formula & symmetry & theory & result \\
\hline
V3Cr2Ni & P4/mmm & r2SCAN & modulus of elasticity in shear 69.7 GPa; Young modulus 181 GPa; Poisson ratio (ν) 0.30; mass density 6.97 g/cm³; bulk modulus B 149 GPa; universal elastic anisotropy (AU) 0.24 \\
Ag5 Au4 & #139 & OFR2 & density of states N(E) averaged over approximately EF ± 0.2 eV 0.269 states/eV per atom \\